Nb2Re3 [C2/m] by HSE06 -> N(E) within ~0.2 eV of EF 0.565 states/eV per atom
BaMoSe3 [Pm-3m] by r2SCAN+rVV10 -> N(E) within ~0.2 eV of EF 0.679 states/eV per atom